DFT results

When Cu12Sr (space group No. 139) is calculated with r²SCAN, the Sr 4d PDOS at EF (states/eV/Sr atom) is 0.37 and the Cu 3d PDOS at EF (states/eV/Cu atom) is 0.085.
When the v(V)[0] defect in PdVS2 (space group No. 187) (cell size N_atoms = 36) is calculated with r²SCAN, the N(E) within ~0.4 eV of EF is 0.536 states/eV per atom.